First-principles data

Task: estimate the r²SCAN+rVV10 with HSE06 band edges result for the Mg_Cu defect in CuAlBr4 in P-42c (atomic chemical potentials pinned by the products of host decomposition).
Answer: ΔEf(q = +1) with the Fermi energy at the VBM -0.12 eV and ΔEf(q = -1) with the Fermi energy at the VBM 6.11 eV

Task: estimate the r²SCAN+rVV10 with HSE06 band edges result for the Sm_Zn defect in Zn2Sn2As3P in C2 (under the most favorable growth conditions for the defect).
Answer: ΔEf(q = +1) with the Fermi energy at the VBM 1.79 eV, ΔEf(q = 0) with the Fermi energy at the VBM 2.76 eV and ΔEf(q = -1) with the Fermi energy at the VBM 4.28 eV

Task: estimate the r²SCAN with HSE06 band edges result for the S_P defect in Ag2P3 in C2/m (8j site at (0.17, 0.38, 0.68), most favorable growth conditions for the defect).
Answer: ΔEf(q = +1) with the Fermi energy at the VBM 0.42 eV, ΔEf(q = 0) with the Fermi energy at the VBM 1.32 eV and ΔEf(q = -1) with the Fermi energy at the VBM 2.25 eV

Task: estimate the r²SCAN with HSE06 band edges result for the Pm_Sr defect in Sr4Hf3SnO12 in P-1 (2i site at (0.01, 0.52, 0.25), under the growth conditions most favorable for the defect).
Answer: ΔEf(q = +1) with the Fermi energy at the VBM -2.92 eV and ΔEf(q = -1) with the Fermi energy at the VBM 7.18 eV